{"compound": "CaGaSiY", "space_group": "Amm2", "method": "r2SCAN", "cell volume (Z = 2) [Å³]": 189.3}
{"compound": "Cu2PdY4Zn", "space_group": "R-3m", "method": "r2SCAN", "cell volume (hexagonal axes) [Å³]": 513.6, "number of atoms in the cell": 24}
{"compound": "AlCoNiRh", "space_group": "Pmmm", "method": "HSE06", "remark": "doubtful: it relaxed to a cell whose proportions differ from the given one's by over 8%", "unit cell volume (Z = 1) [Å³]": 50.76}
{"compound": "F6PbPt", "space_group": "R-3", "method": "PET-MAD-S 1.6 (machine-learned potential)", "cell volume (hexagonal axes, Z = 3) [Å³]": 377.8, "volume per atom [Å³]": 15.74}
{"compound": "Pb2SeSn2Te3", "space_group": "R3m", "method": "PBEsol", "cell volume V (hexagonal axes) [Å³]": 742.6, "number of formula units Z": 3, "volume per atom [Å³]": 30.94}
{"compound": "NaSbSn", "space_group": "P6_3mc", "method": "PET-OMAD-S (machine-learned potential)", "unit cell volume [Å³]": 186.2, "number of formula units Z": 2}
{"compound": "Ag", "space_group": "Im-3m", "method": "PBEsol", "cell volume (2 atoms) [Å³]": 33.55}
{"compound": "S4Sc2Sn", "space_group": "C2/m", "method": "r2SCAN+rVV10", "conventional cell volume [Å³]": 643.4, "number of formula units Z": 4}
{"compound": "CuAl5", "space_group": "P4/mmm", "method": "LDA", "unit cell volume [Å³]": 88.62, "number of atoms in the cell": 6}
{"compound": "MgZnO2", "space_group": "Pmc21", "method": "r2SCAN+rVV10", "cell volume V [Å³]": 93.72, "number of formula units Z": 2, "volume per atom [Å³]": 11.71}
{"compound": "Ag3Al4La2Pd3", "space_group": "Amm2", "method": "PET-MAD-S 1.6 (machine-learned potential)", "conventional cell volume [Å³]": 459.5, "number of atoms in the cell": 24}
{"compound": "Hg5Pt", "space_group": "P-62m", "method": "PBEsol", "unit cell volume (6 atoms) [Å³]": 121.0, "volume per atom [Å³]": 20.17}